Simulation summary

La6Mg2N (space group Fm-3m); r²SCAN; cell volume (36 atoms) 1138 Å³
intermetallic VW<sub>23</sub>Rh<sub>48</sub> (space group Pm); r²SCAN; volume of the unit cell (72 atoms) 1026 Å³
BaRhGeSi<sub>2</sub> (space group I4mm); GGA-PBEsol; conventional cell volume (Z = 2) 194.1 Å³
intermetallic Fe<sub>5</sub>CoPtNi (space group P4/mmm); SevenNet-0 (machine-learned potential); volume of the unit cell (Z = 1) 97.02 Å³